First-principles data

1. tetragonal Hf3 P1 [P42/n]: DFT-r2SCAN formation energy -0.9 eV per atom
2. hexagonal Hf4 Mg1 N2 S1 [P-6m2]: SevenNet-0 (machine-learned potential) formation energy -1.3 eV per atom
3. C4H6N2O4 [P-1]: r2SCAN+rVV10 formation energy -0.6 eV per atom
4. orthorhombic Ba2 Hf1 O1 S3 [Immm]: DFT-r2SCAN formation energy -2.6 eV per atom